| Formula | Space group | System | Functional | Sommerfeld coefficient γ [mJ/(mol K²)] |
|---|---|---|---|---|
| MoWGe4 | - | (110)-oriented slab, thickness ~9 Å, Ti replacing the outermost Mo atoms | PBEsol+DMFT | 14.154 |
| MnFe6Ga | P-6m2 | - | PBEsol+DMFT | 101.28 |
| Sc3TaNb2C6 | C2/m | - | PBEsol+DMFT | 4.31 |
| Co4PtSc | F-43m, #216 | - | PBEsol+DMFT | 88.26 |
| NbFeGe | Pnma | - | PBEsol+DMFT | 8.841 |
| Mo2HfO | Cmmm, #65 | - | PBEsol+DMFT | 7.176 |
| Fe2Sb3 | R-3c, #167 | under biaxial strain of +1.5% in the (0001) plane | PBEsol+DMFT | 17.415 |
| Ni2Se3S | Cm, #8 | - | PBEsol+DMFT | 6.954 |
| TiTe2 | P63mc, #186 | 2D form, 1 monolayer | PBEsol+DMFT | 4.545 |
| MoGe | Pnma, #62 | - | PBEsol+DMFT | 1.206 |
| Ni3Sb2 | Ibam, #72 | under biaxial strain of -1% in the (001) plane | PBEsol+DMFT | 6.775 |
| (001) WNb surface | P4/nmm, #129 | 6.5 Å slab | PBEsol+DMFT | 8.948 |
| Au2Rh2Ca4CN | I4/mmm, #139 | - | PBEsol+DMFT | 6.16 |
| (111) Rh6Mg2C surface | Fm-3m, #225 | 4.5 Å slab | PBEsol+DMFT | 36.648 |
| Pd5Si | P-62m, #189 | - | PBEsol+DMFT | 6.744 |
| Co5Nb | Cmmm, #65 | - | PBEsol+DMFT | 58.278 |